Simulation summary

BiCuMo2O8 in P1, electrons
functional: HSE06 + spin-orbit coupling
thermopower at room temperature for a doping level of 1e+18 cm⁻³: -652 μV K⁻¹
thermopower at room temperature for a doping level of 1e+19 cm⁻³: -454 μV K⁻¹
thermopower at room temperature for a doping level of 1e+20 cm⁻³: -264 μV K⁻¹
thermopower at room temperature for a doping level of 1e+21 cm⁻³: -114 μV K⁻¹